Computed values

r2SCAN predicts that Tl2PbMnO6 [R3] has a cell volume V (hexagonal axes, Z = 3) of 410.1 Å³ and a volume per atom of 13.67 Å³.

optPBE-vdW gives Be$_{4}$OsGe [F$\bar{4}$3m, No. 216] a cell volume V (24 atoms) of 237.4 Å³.

r2SCAN gives CdZnSi$_{2}$Sb$_{4}$ [I$\bar{4}$, No. 82] a cell volume V of 462.2 Å³, a number of formula units Z of 2 and a volume per atom of 28.89 Å³.

r2SCAN gives Rb2UZrO6 [Fm-3m] a cell volume V (Z = 4) of 603.2 Å³ and a volume per atom of 15.08 Å³.

HSE06 predicts that MoSi [Pm$\bar{3}$m, No. 221] has a cell volume V of 27.51 Å³ and a number of formula units Z of 1.

r2SCAN predicts that Ag2CaSnS4 [I-42m] has a cell volume V (16 atoms) of 410.1 Å³ and a volume per atom of 25.63 Å³.

PET-OMat-S (machine-learned potential) gives Zr$_{4}$MnPdP$_{2}$ [Pm, No. 6] a cell volume V of 141.2 Å³ and a number of atoms in the cell of 8.

PET-OMat-S (machine-learned potential) predicts that Ga$_{6}$AlPSb$_{6}$ [Imm2, No. 44] has a cell volume V of 797.7 Å³ and a number of atoms in the cell of 28.